Cu(001) in contact with TiO2(101) (rutile structure) | r²SCAN+rVV10 (remark: this method failed a lab check: a work of adhesion's change between two substrates) | separation work: 1.12 J/m² | W_ad (capped at 2γ_metal): 1.12 J/m² | contact angle: 116 degrees